First-principles data

Calculations on O5 Ta2 in No. 59 with PBEsol yield a unit cell volume of 191.4 Å³, a number of formula units Z of 2 and a volume per atom of 13.67 Å³. Calculations on Br12 Cu1 Mn5 in No. 12 with r²SCAN+U+rVV10 yield a unit cell volume of 949.3 Å³ and a number of formula units Z of 2. Calculations on Cl2 F4 N2 O4 in No. 6 with r²SCAN+D4 yield a volume of the conventional unit cell (12 atoms) of 198.5 Å³ and a volume per atom of 16.54 Å³. With r²SCAN+U, we obtain for Ba4 Fe1 O12 Sr1 Ta2 in No. 12 a cell volume of 593.2 Å³ and a number of atoms in the cell of 40. With PBEsol, we obtain for Eu2 O5 Ti2 in No. 123 a cell volume V of 111.4 Å³ and a number of formula units Z of 1. With PBE, we obtain for Hf1 Nb1 Si2 in No. 26 a unit cell volume (Z = 2) of 130.6 Å³. Calculations on Au3 Cu1 in No. 139 with EAM (force field) yield a cell volume V of 125.8 Å³ and a number of formula units Z of 2. With GFN1-xTB (tight binding), we obtain for omega-Ti a unit cell volume (3 atoms) of 54.65 Å³.